First-principles data

1. Sr2Bi2O5 [Pnma]: DFT (r2SCAN) elastic constant (C44) 23.6 GPa, elastic constant (C55) 21.2 GPa, elastic constant (C66) 31.6 GPa
2. Y4Bi2N [I4/mmm]: r²SCAN+rVV10 unscreened plasma energy of free electrons 3.24 eV, least unscreened plasma energy over polarisations 2.77 eV, lowest plasmon 12.40 eV, sunlight absorbed by an opaque piece 55 %, daylight through a 10 nm film 55 %, width of hyperbolic range 0.00 eV
3. CsBiZn2Br8 [R-3]: r²SCAN shifted to the HSE06 gap + spin-orbit coupling calculated onset above band gap 0.08 eV, onset of direct absorption at 10 per μm 3.26 eV, direct absorption at 589 nm 0.00 per μm, efficiency of an ideal solar cell 0.5 μm thick by direct absorption 8.4 %
4. Fe(SeO3)F [P21/c], at 300 K: r²SCAN+U median free path (heat carriers) 44 nm, median speed (heat carriers) 2.6 km/s, median lifetime (heat carriers) 13 ps
5. Hf3Fe2Ir [P4/mmm]: DFT (r2SCAN) interband ε2 (3 eV) 17, interband ε2 (5 eV) 11
6. HoNiC2 [Amm2]: DFT (r2SCAN) states at the Fermi level 0.25 per eV per atom
7. PrHBrCl [R3m]: r²SCAN+rVV10 distance to the next valence band 0.80 eV
8. C7H13NO2S2 [P21]: r²SCAN+rVV10 gap slope with pressure -30.6 meV/GPa, calculated gap slope with log volume 0.43 eV, calculated least direct gap slope with log volume 0.20 eV, hydrostatic bulk modulus 14.1 GPa
9. AuIn2S [R-3m]: DFT (r2SCAN) interband ε2 (3 eV) 11, interband ε2 (5 eV) 5.2
10. hexagonal YCu5 (10-10)/monoclinic YNbO4 (010) interface: r²SCAN+rVV10 (remark: this method failed a lab check: work of separation) work of separation 1.47 J/m²
11. NiSb7Te6 [P1], middle pair: DFT (PBEsol) (remark: doubtful) interaction energy of the pair (negative for attraction) -0.436 eV
12. Cs2MnV2O6Br2 [Cmm2]: r²SCAN+U net moment 0.00 μB per atom